First-principles data

| formula | space group | method | remark | result |
|---|---|---|---|---|
| Sc2WO6 | P321 | HSE06 | - | calculated minimum direct band gap 4.67 eV; calculated band gap including spin-orbit coupling 4.49 eV |
| NASICON-type NaSn2(PO4)3 | R-3c | r2SCAN | - | calculated minimum direct band gap 4.18 eV; calculated band gap including spin-orbit coupling 4.18 eV |
| Ra3Mn2RuO9 | R3m | r2SCAN+U | - | calculated minimum direct band gap 0.50 eV; calculated band gap including spin-orbit coupling 0.45 eV |
| NaFeI4 | I-4 | r2SCAN+U+rVV10 | - | calculated minimum direct band gap 1.71 eV |
| CuMgCl4 | P2_1/c | HSE06 | - | calculated minimum direct band gap 2.89 eV |
| La2PdS5 | Pnma | r2SCAN+rVV10 | - | calculated minimum direct band gap 1.20 eV |
| KCuMnS2 | Cmme | HSE06 | - | calculated minimum direct band gap 3.03 eV |
| Hg3O(AsO4) | P2_1/c | HSE06 | - | calculated minimum direct band gap 2.69 eV; calculated band gap including spin-orbit coupling 2.63 eV; calculated lowest direct energy gap with spin–orbit effects 2.69 eV |
| Sr3In2P4 | Pnnm | HSE06 | - | calculated minimum direct band gap 1.33 eV; calculated band gap including spin-orbit coupling 1.32 eV |
| Rb2USi3O9 | P6_3/m | HSE06 | - | calculated minimum direct band gap 3.55 eV |
| Ba3NiO5 | I4/mcm | HSE06 | - | calculated minimum direct band gap 0.29 eV |
| PdIr2S4 | Pnma | HSE06 | - | calculated minimum direct band gap 1.47 eV; calculated band gap including spin-orbit coupling 1.18 eV; calculated lowest direct energy gap with spin–orbit effects 1.44 eV |
| BaCd2AsP | P3m1 | HSE06 | - | calculated minimum direct band gap 1.20 eV; calculated band gap including spin-orbit coupling 1.14 eV |
| SrHgHf7O16 | R3 | PBE0 | - | calculated minimum direct band gap 4.51 eV; density 9.58 g cm⁻³; E_compound − E_competing phases 41 meV per atom |
| TlInP2Se6 | P-1 | BLYP | it relaxed far from the starting structure | calculated minimum direct band gap 1.44 eV |
| TiO(SO4) | C2/c | r2SCAN | - | calculated minimum direct band gap 3.10 eV |